Calculated properties

Formula & Space group & Theory & Result \\
\hline
Ru$_{4}$Ba$_{4}$As$_{3}$PF$_{4}$ & I4mm & PET-MAD-S 1.6 (machine-learned potential) & unit cell volume (32 atoms) 651.8 Å³ \\
Al$_{2}$HfSi & Cmcm & SCAN & cell volume (16 atoms) 258.9 Å³ \\
AlCuTi$_{2}$ & P3m1 & DFT (PBEsol) & conventional cell volume (4 atoms) 60.49 Å³; volume per atom 15.12 Å³ \\
AgNa$_{2}$Sb & Cmcm & r2SCAN meta-GGA & unit-cell volume 420.2 Å³; number of atoms in the cell 16 \\
PdScF$_{6}$ & P$\bar{1}$ & r2SCAN meta-GGA & unit cell volume (Z = 1) 108.5 Å³ \\
HfCo2Ni2Al3 & P-4m2 & DFT (PBEsol) & unit-cell volume (Z = 1) 100.2 Å³ \\
HfBa$_{2}$GeO$_{6}$ & Fm$\bar{3}$m & DFT (PBE) & volume of the unit cell 538.4 Å³; number of formula units Z 4; volume per atom 13.46 Å³ \\
Ta$_{2}$PbO$_{6}$ & Pnma & r2SCAN meta-GGA & cell volume V 483.1 Å³; number of atoms in the cell 36 \\
C15 Mo$_{2}$Zr & Fd$\bar{3}$m & DFT (PBE) & unit cell volume (24 atoms) 439.9 Å³ \\
α-Ga2O3 & R-3c & PET-MAD-S 1.6+D3(BJ) (machine-learned potential) & unit cell volume (hexagonal axes) 287.5 Å³; number of formula units Z 6 \\
Cs2TiSnW2O8(AsO4)2 & Pm & r2SCAN meta-GGA & volume of the conventional unit cell (24 atoms) 439.0 Å³ \\
Mg$_{2}$OS & Pmmn & r2SCAN meta-GGA & unit-cell volume 110.9 Å³; number of formula units Z 2; volume per atom 13.86 Å³ \\
Nb$_{3}$LaO$_{8}$ & Amm2 & r2SCAN meta-GGA & cell volume V (24 atoms) 319.4 Å³ \\
InAuLu & P$\bar{6}$2m & r2SCAN meta-GGA & volume of the conventional unit cell 195.4 Å³; number of formula units Z 3 \\
alpha-GaAgO$_{2}$ & - & BEEF-vdW & conventional cell volume (hexagonal axes, Z = 3) 153.1 Å³ \\
Co$_{3}$O$_{2}$F$_{4}$ & P2$_{1}$/c & r2SCAN+U & cell volume V (18 atoms) 194.6 Å³; volume per atom 10.81 Å³ \\
IrMgCsCl$_{6}$ & P312 & vdW-DF-cx & unit cell volume (9 atoms) 263.6 Å³ \\
NaCo2As2 & I4/mmm & r2SCAN meta-GGA & unit cell volume (10 atoms) 168.8 Å³ \\
Co2B & I4/mcm & DFT-LDA & unit cell volume 97.46 Å³; number of atoms in the cell 12 \\
Na$_{4}$H$_{2}$O$_{2}$BrCl & Pm & HSE06 hybrid DFT & unit-cell volume 163.0 Å³; number of formula units Z 1 \\
Pt$_{4}$Sr$_{3}$BaTe$_{4}$ & C2/m & r2SCAN meta-GGA & unit cell volume 653.8 Å³; number of atoms in the cell 24 \\
GaIn$_{2}$La$_{3}$ & P$\bar{3}$m1 & DFT (PBEsol) & volume of the unit cell (6 atoms) 169.5 Å³ \\
TiTaN$_{2}$ & P$\bar{6}$ & MACE-MPA-0 (machine-learned potential) & unit cell volume 128.8 Å³; number of formula units Z 3 \\
ZrO$_{2}$ & Pbcn & DFT (PBE) & unit cell volume (Z = 4) 152.8 Å³ \\
RuNiZn2 & P4/mmm & DFT (PBEsol) & volume of the conventional unit cell 49.32 Å³; number of atoms in the cell 4 \\
HfZrSi$_{2}$ & Pmmm & DFT (PBEsol) & volume of the unit cell 69.07 Å³; number of atoms in the cell 4 \\
MgBiBa$_{2}$S$_{5}$ & Cmc2$_{1}$ & r2SCAN+rVV10 & unit cell volume (36 atoms) 952.9 Å³ \\
NbTlCsBr$_{6}$ & C2/c & r2SCAN+rVV10 & cell volume V (36 atoms) 1341 Å³ \\
Mo$_{4}$C$_{3}$ & P$\bar{6}$m2 & r2SCAN meta-GGA & unit cell volume (Z = 1) 80.85 Å³ \\
AlCo$_{2}$Fe$_{5}$ & Pmma & r2SCAN meta-GGA & cell volume 189.1 Å³; number of atoms in the cell 16 \\
Ba6Mg20In3 & R-3m & r2SCAN meta-GGA & volume of the conventional unit cell (hexagonal axes, 87 atoms) 2574 Å³; volume per atom 29.59 Å³ \\
Rb4LiCu3F12 & I4/mmm & r2SCAN meta-GGA & unit cell volume (Z = 2) 545.6 Å³ \\